Calculated properties

| Compound | Symmetry | System | Theory | Remark | Result |
|---|---|---|---|---|---|
| tantalum tetratelluride | P4/mcc | - | PET-OMAD-S (machine-learned potential) | - | ΔH_f -0.26 eV atom⁻¹ |
| lithium metasilicate | Cmc21 | free carriers (electrons) | HSE06 + SOC | - | maximum PF/τ at 300 K 3.1 ×10¹⁰ W/(m K² s); maximum PF/τ at 600 K 8.6 ×10¹⁰ W/(m K² s); maximum PF/τ at 900 K 16 ×10¹⁰ W/(m K² s) |
| WNi4Ru | F-43m | - | r2SCAN | - | theoretical fundamental gap including spin–orbit effects 0.00 eV |
| amorphous Al0.44Ta0.39Hf0.17O1.975 | - | - | r2SCAN+rVV10 | a learned potential made the glass | mass density 6.61 g/cm^3 |
| 4H-gallium(II) selenide | - | -2% axial strain in the [11-20] direction | PBEsol+D3 | - | strain-induced change in total energy 2.858 meV per atom; uniaxial tensile stress (negative in compression) -1.849 GPa |
| Ba3CeS7 | Imm2 | - | r2SCAN+rVV10 shifted to the HSE06 gap | - | theoretical absorption onset relative to the band gap 0.07 eV; photon energy at which the direct absorption coefficient reaches 10 μm⁻¹ 2.42 eV; direct absorption coefficient at 589 nm 0.00 per μm; photovoltaic efficiency limit of a 0.5 μm film from direct optical transitions 19.2 % |
| Ni2O(SO4) | C2/m | at 300 K | r2SCAN+U | - | κ_L along a 1.8 W m-1 K-1; c-axis phonon thermal conductivity k_ph 1.2 W m-1 K-1 |
| ZrTeSe4 | C2/m | -1.5% biaxial strain in the (100) plane | HSE06+D3 | - | theoretical band gap E_g 1.05 eV |
| K3LiPa3Se8 | R-3m | - | r2SCAN+rVV10 | - | E above hull 59 meV per atom; cohesive energy (E_coh) 4.68 eV atom⁻¹; ρ 5.20 g/cm^3; spin-orbit-corrected formation energy per atom -1.571 eV atom⁻¹ |
| tetragonal zirconium silicate (100)/tetragonal bismuth oxytelluride (101) | - | - | r2SCAN+rVV10 | - | separation work 0.56 J/m2; minimum interfacial distance 1.99 Å; interface dipole potential 1.38 eV |
| Y2HfO5 | Cmcm | temperature: 300 K | r2SCAN | - | median mean free path (MFP) of heat-conducting phonons 55 nm; v_median of heat-carrying phonons 3.0 km s⁻¹; median relaxation time of heat-carrying phonons 16 ps |
| NaI·2H2O | P-1 | - | r2SCAN+rVV10 | - | elastic stiffness C45 -0.1 GPa; elastic stiffness C46 -1.8 GPa; elastic stiffness C56 -1.9 GPa |